DFT results

* Na2RhF5 (Cmcm): HSE06 calculated minimum direct energy gap 2.97 eV, bandgap calculated with spin–orbit coupling (SOC) 2.85 eV
* Pb2SeI2 (R-3m, rhombohedral): HSE06 calculated minimum direct energy gap 1.86 eV, bandgap calculated with spin–orbit coupling (SOC) 1.15 eV, calculated spin-orbit-corrected direct band-gap energy 1.15 eV
* Sr3CrTi2O9 (C2/m, monoclinic): r2SCAN+U calculated minimum direct energy gap 0.46 eV
* CaHg4F10 (I4/m, tetragonal): HSE06 calculated minimum direct energy gap 3.52 eV, bandgap calculated with spin–orbit coupling (SOC) 3.22 eV, calculated spin-orbit-corrected direct band-gap energy 3.22 eV